DFT results

| Crystal | Symmetry | Functional | Remark | Result |
|---|---|---|---|---|
| PtAu | R-3m | EAM (force field) | - | unit cell volume (hexagonal axes, Z = 3) 102.6 Å³ |
| fergusonite LuNbO4 | C2/c | MACE-MPA-0 (machine-learned potential) | - | conventional cell volume (Z = 4) 291.7 Å³ |
| La2PdPtIn2N2 | P21/m | DFT (PBEsol) | - | unit cell volume (16 atoms) 306.0 Å³ |
| WRuO<sub>4</sub> | I4<sub>1</sub>md, tetragonal | DFT (PBEsol) | - | cell volume V (24 atoms) 258.8 Å³; volume per atom 10.78 Å³ |
| RuCr<sub>2</sub>AuO<sub>4</sub> | C2/m, monoclinic | MACE-MPA-0 (machine-learned potential) | not the ground state | cell volume (Z = 2) 197.1 Å³ |
| fluorite-type Al<sub>2</sub>Pt | - | DFT (PBEsol) | - | unit cell volume 205.0 Å³; number of formula units Z 4 |
| UB4 | P4/mbm | BLYP | - | unit cell volume (20 atoms) 203.8 Å³; volume per atom 10.19 Å³ |
| PH2Cl | P212121 | r2SCAN+D4 | - | unit cell volume 272.6 Å³; number of atoms in the cell 16 |
| B1 HfC | - | DFT (PBE) | - | conventional cell volume (Z = 4) 98.61 Å³ |
| Nb<sub>3</sub>TaC<sub>2</sub>As<sub>2</sub> | P3m1, trigonal | HSE12+SOC | - | unit-cell volume 112.3 Å³; number of formula units Z 1 |
| GaSc<sub>4</sub>N<sub>5</sub> | R-3m, rhombohedral | CAM-B3LYP | - | cell volume V (hexagonal axes, 30 atoms) 328.0 Å³ |
| Sc3Hf2ZrIr6 | Cmmm | DFT (r2SCAN) | - | unit cell volume (Z = 2) 410.7 Å³ |
| Cu2In2SiS6 | Cc | hybrid DFT (HSE06) | - | unit cell volume 933.2 Å³; number of atoms in the cell 44 |
| MgPoF<sub>6</sub> | R-3, rhombohedral | DFT (r2SCAN) | - | cell volume V (hexagonal axes, Z = 3) 355.7 Å³ |
| Cr<sub>2</sub>YSi<sub>2</sub> | I4/mmm, tetragonal | DFT (r2SCAN) | - | cell volume (Z = 2) 169.6 Å³ |
| Ti2Ag2NiCuZn2 | P-4m2 | PET-OMat-S (machine-learned potential) | - | volume of the unit cell 118.8 Å³; number of formula units Z 1 |
| Fe<sub>3</sub>Tl<sub>4</sub>Cl<sub>12</sub> | C2/m, monoclinic | r2SCAN+U+rVV10 | - | unit cell volume 926.4 Å³; number of atoms in the cell 38; volume per atom 24.38 Å³ |
| Al<sub>2</sub>NbTi | P4/mmm, tetragonal | r2SCAN+rVV10 | - | unit cell volume (4 atoms) 64.76 Å³ |
| rhombohedral Al<sub>4</sub>C<sub>3</sub> | R-3m, rhombohedral | HSE06+D3 | - | volume of the conventional unit cell (hexagonal axes) 233.3 Å³; number of formula units Z 3; volume per atom 11.11 Å³ |
| Pb<sub>4</sub>STe<sub>3</sub> | C2/m, monoclinic | DFT (PBEsol) | - | unit cell volume (16 atoms) 500.5 Å³ |
| Mg2ZrTiO6 | R3 | DFT (PBEsol) | - | unit cell volume (hexagonal axes) 323.5 Å³; number of formula units Z 3 |
| SnCa | Cmcm, orthorhombic | DFT (PBEsol) | - | conventional cell volume (Z = 4) 234.9 Å³ |
| La<sub>5</sub>Ge<sub>3</sub>P | P6<sub>3</sub>/mcm, hexagonal | r2SCAN+rVV10 | - | cell volume 519.5 Å³; number of formula units Z 2 |
| In<sub>2</sub>Co<sub>5</sub>TiN<sub>2</sub> | I4/mmm, tetragonal | SevenNet-l3i5 (machine-learned potential) | - | cell volume V 238.5 Å³; number of formula units Z 2 |
| ZnSeCl | P2<sub>1</sub>/m, monoclinic | r2SCAN+D3(BJ) | - | unit cell volume 129.5 Å³; number of atoms in the cell 6 |
| In3SbS4 | I-43m | PET-MAD-S 1.6 (machine-learned potential) | - | volume of the unit cell (16 atoms) 437.7 Å³ |
| HgN3 | P21/c | rev-vdW-DF2 | - | unit cell volume 264.4 Å³; number of atoms in the cell 16; volume per atom 16.52 Å³ |
| Pb2BiSbTe5 | P1 | DFT (r2SCAN) | - | unit cell volume (18 atoms) 661.0 Å³ |
| In<sub>3</sub>Fe<sub>3</sub>Mn<sub>2</sub> | Immm, orthorhombic | DFT (r2SCAN) | - | conventional cell volume 259.2 Å³; number of atoms in the cell 16; volume per atom 16.20 Å³ |
| orthorhombic CoLa<sub>2</sub>O<sub>4</sub> | - | DFT (r2SCAN) | - | unit cell volume 385.8 Å³; number of atoms in the cell 28 |
| Zr<sub>3</sub>HfBN<sub>3</sub> | Pm-3m, cubic | DFT (r2SCAN) | - | unit-cell volume 100.0 Å³; number of atoms in the cell 8 |
| Al4PAsSb2 | P3m1 | DFT (r2SCAN) | - | unit-cell volume (8 atoms) 203.3 Å³; volume per atom 25.41 Å³ |